Simulation summary

BaCu2GeSe2S2 (P3121); HSE06; calculated Eg 2.04 eV
BeSO4 (beryllium sulfate) (I-4); r2SCAN; position of the strongest infrared absorption band 1136 cm-1; absolute infrared intensity of the most intense band 1668 km/mol; sum of infrared (IR) band intensities 4790 km/mol; highest infrared-active longitudinal optical mode frequency 1270 cm-1
scheelite-type lanthanum arsenate; r2SCAN; absolute value of eQV_zz/h at the arsenic nucleus 22.9 MHz; maximum arsenic nuclear quadrupole resonance (NQR) frequency 11.5 MHz; principal EFG component Vzz at the O site 13.2 ×10²¹ V/m²; oxygen electric field gradient (EFG) asymmetry parameter 0.19; absolute value of eQV_zz/h at the oxygen nucleus 8.20 MHz; maximum oxygen nuclear quadrupole resonance (NQR) frequency 2.44 MHz
CsFe2Se3 (Cmcm); r2SCAN+rVV10; electron band mass 5.00 m_e
Fr2NaGdBr6 (Fm-3m); r2SCAN+rVV10 shifted to the HSE06 gap; optical absorption edge at 10 μm⁻¹ (direct transitions only) 6.50 eV; direct absorption coefficient at 589 nm 0.00 per μm; limiting efficiency of a 0.5-micrometre-thick solar cell based on the direct absorption spectrum 0.0 %
Ru3Al2B2 (Cmmm); r2SCAN; ρ_calc 8.08 g/cc; energy above the convex hull of competing phases 81 meV atom⁻¹; cohesive energy of the solid 6.01 eV per atom; Fermi-level density of states 0.35 per eV per atom
Cs4Np3O10 (I4/mmm); r2SCAN; nearest-neighbour bond length d(Np–O) 1.90 Å; nearest-neighbour bond length d(Cs–O) 3.10 Å
SnZrO3 (P4mm), -0.5% uniaxial strain along [110]; rSCAN; directionally averaged hole effective mass (harmonic mean) 0.536 m_e